Computed values

We ran HSE06+SOC on electrons in CaB4O7 [Pmn21] and found that its S (900 K, doping 1e+18 cm⁻³) is -726 μV K⁻¹, its S (900 K, doping 1e+19 cm⁻³) is -528 μV K⁻¹, its S (900 K, doping 1e+20 cm⁻³) is -332 μV K⁻¹ and its S (900 K, doping 1e+21 cm⁻³) is -152 μV K⁻¹.
When conduction electrons in AlVO₄ (aluminum vanadate) [No. 82] is calculated with r²SCAN+SOC, the S (900 K, doping 1e+18 cm⁻³) is -856 μV K⁻¹, the S (900 K, doping 1e+19 cm⁻³) is -658 μV K⁻¹, the S (900 K, doping 1e+20 cm⁻³) is -459 μV K⁻¹ and the S (900 K, doping 1e+21 cm⁻³) is -260 μV K⁻¹.
We ran r²SCAN+SOC on holes in Ba3Te4O11 [P-1] (remark: The holes are so heavy that they may hop rather than move in bands, which the calculation assumes) and found that its S (900 K, doping 1e+18 cm⁻³) is 770 μV K⁻¹, its S (900 K, doping 1e+19 cm⁻³) is 572 μV K⁻¹, its S (900 K, doping 1e+20 cm⁻³) is 373 μV K⁻¹ and its S (900 K, doping 1e+21 cm⁻³) is 168 μV K⁻¹.
We ran r²SCAN+SOC on conduction electrons in KLa₂NbO₆ [No. 12] and found that its S (900 K, doping 1e+18 cm⁻³) is -748 μV K⁻¹, its S (900 K, doping 1e+19 cm⁻³) is -550 μV K⁻¹, its S (900 K, doping 1e+20 cm⁻³) is -352 μV K⁻¹ and its S (900 K, doping 1e+21 cm⁻³) is -156 μV K⁻¹.
We ran HSE06 hybrid DFT on electrons in Sb8Se3S9 [P-1] and found that its S (900 K, doping 1e+18 cm⁻³) is -629 μV K⁻¹, its S (900 K, doping 1e+19 cm⁻³) is -431 μV K⁻¹, its S (900 K, doping 1e+20 cm⁻³) is -234 μV K⁻¹ and its S (900 K, doping 1e+21 cm⁻³) is -58 μV K⁻¹.
When holes in Ba₃NF₃ [No. 11] is calculated with HSE06+SOC, the S (900 K, doping 1e+18 cm⁻³) is 803 μV K⁻¹, the S (900 K, doping 1e+19 cm⁻³) is 605 μV K⁻¹, the S (900 K, doping 1e+20 cm⁻³) is 406 μV K⁻¹ and the S (900 K, doping 1e+21 cm⁻³) is 206 μV K⁻¹.
We ran r²SCAN+SOC on conduction electrons in ThSe₃ (thorium triselenide) [No. 11] and found that its S (900 K, doping 1e+18 cm⁻³) is -699 μV K⁻¹, its S (900 K, doping 1e+19 cm⁻³) is -502 μV K⁻¹, its S (900 K, doping 1e+20 cm⁻³) is -305 μV K⁻¹ and its S (900 K, doping 1e+21 cm⁻³) is -127 μV K⁻¹.
When conduction electrons in As₂Te₂S [No. 2] is calculated with HSE06+SOC, the S (900 K, doping 1e+18 cm⁻³) is -397 μV K⁻¹, the S (900 K, doping 1e+19 cm⁻³) is -430 μV K⁻¹, the S (900 K, doping 1e+20 cm⁻³) is -246 μV K⁻¹ and the S (900 K, doping 1e+21 cm⁻³) is -61 μV K⁻¹.